Computed values

K₂TiAt₆ in Fm3̄m, no. 225 | r²SCAN+rVV10 | mean Bader charge (K): 0.87 e | mean Bader charge (Ti): 1.62 e | mean Bader charge (At): -0.56 e
Y₅Cu₂Ag in I4/mcm, no. 140 | DFT-r2SCAN | mean Bader charge (Y): 1.28 e | mean Bader charge (Cu): -2.04 e | mean Bader charge (Ag): -2.21 e
TaV₃Ga₂ in C2/m, no. 12 | DFT-r2SCAN | mean Bader charge (Ta): 0.35 e | mean Bader charge (V): 0.40 e | mean Bader charge (Ga): -0.77 e
Ca₈Au₂Al in C2/m, no. 12 | DFT-r2SCAN | mean Bader charge (Ca): 1.17 e | mean Bader charge (Au): -3.18 e | mean Bader charge (Al): -3.03 e
TiPd₆Cu in P4/mmm, no. 123 | DFT-r2SCAN | mean Bader charge (Ti): 1.61 e | mean Bader charge (Pd): -0.31 e | mean Bader charge (Cu): 0.28 e
Ca2ZnGa in P4/mmm | DFT-r2SCAN | mean Bader charge (Ca): 1.30 e | mean Bader charge (Zn): -1.10 e | mean Bader charge (Ga): -1.50 e
G-phase Ti₆Co₁₆Si₇ | DFT-r2SCAN | mean Bader charge (Ti): 1.39 e | mean Bader charge (Co): -0.56 e | mean Bader charge (Si): 0.09 e
Cs₃SrSn₂Br₉ in P3̄m1, no. 164 | r²SCAN+rVV10 | mean Bader charge (Cs): 0.89 e | mean Bader charge (Sr): 1.55 e | mean Bader charge (Sn): 1.21 e | mean Bader charge (Br): -0.74 e
Ag₃ReCl₈ in C222, no. 21 | r²SCAN+rVV10 | mean Bader charge (Ag): 0.70 e | mean Bader charge (Re): 1.85 e | mean Bader charge (Cl): -0.49 e
Hf₂PdCu₃ in P4mm, no. 99 | DFT-r2SCAN | mean Bader charge (Hf): 1.58 e | mean Bader charge (Pd): -1.12 e | mean Bader charge (Cu): -0.68 e
MgAg₄Zn₂Ga₂ in C2/m, no. 12 | DFT-r2SCAN | mean Bader charge (Mg): 1.58 e | mean Bader charge (Ag): -0.37 e | mean Bader charge (Zn): 0.16 e | mean Bader charge (Ga): -0.21 e
HfFeIrIn in F4̄3m, no. 216 | DFT-r2SCAN | mean Bader charge (Hf): 1.60 e | mean Bader charge (Fe): -0.12 e | mean Bader charge (Ir): -1.80 e | mean Bader charge (In): 0.32 e
YThPt₆ in P4/mmm, no. 123 | DFT-r2SCAN | mean Bader charge (Y): 1.82 e | mean Bader charge (Th): 1.97 e | mean Bader charge (Pt): -0.63 e
LaBO₃ in P1̄, no. 2 | DFT-r2SCAN | mean Bader charge (La): 2.26 e | mean Bader charge (B): 2.40 e | mean Bader charge (O): -1.55 e
Pd₃As in I4̄, no. 82 | DFT-r2SCAN | mean Bader charge (Pd): -0.06 e | mean Bader charge (As): 0.17 e
YMg₂Ge in P4/mmm, no. 123 | DFT-r2SCAN | mean Bader charge (Y): 1.29 e | mean Bader charge (Mg): 0.62 e | mean Bader charge (Ge): -2.53 e
Rb₃Nd₂PmS₆ in C2/m, no. 12 | r²SCAN+rVV10 | mean Bader charge (Rb): 0.80 e | mean Bader charge (Nd): 1.96 e | mean Bader charge (Pm): 1.96 e | mean Bader charge (S): -1.38 e
LiAg₃Ir₂O₆ in C2/m, no. 12 | DFT-r2SCAN | mean Bader charge (Li): 0.91 e | mean Bader charge (Ag): 0.51 e | mean Bader charge (Ir): 1.78 e | mean Bader charge (O): -1.00 e
PdAuBi₆ in R3̄, no. 148 | r²SCAN+rVV10 | mean Bader charge (Pd): -0.58 e | mean Bader charge (Au): -0.70 e | mean Bader charge (Bi): 0.21 e
PdVTe₆ in P1̄, no. 2 | r²SCAN+rVV10 | mean Bader charge (Pd): -0.12 e | mean Bader charge (V): 1.07 e | mean Bader charge (Te): -0.16 e
Sr₃Mg₄Ag₄ in Immm, no. 71 | DFT-r2SCAN | mean Bader charge (Sr): 1.31 e | mean Bader charge (Mg): 1.17 e | mean Bader charge (Ag): -2.16 e
Sc₆P₂TeSe₃ in C2/m, no. 12 | DFT-r2SCAN | mean Bader charge (Sc): 1.62 e | mean Bader charge (P): -2.02 e | mean Bader charge (Te): -1.32 e | mean Bader charge (Se): -1.46 e
ZnInSnS₄ in Imma, no. 74 | DFT-r2SCAN | mean Bader charge (Zn): 0.99 e | mean Bader charge (In): 1.46 e | mean Bader charge (Sn): 1.38 e | mean Bader charge (S): -0.96 e
La₄Zn₂S in C2/m, no. 12 | DFT-r2SCAN | mean Bader charge (La): 1.08 e | mean Bader charge (Zn): -1.37 e | mean Bader charge (S): -1.58 e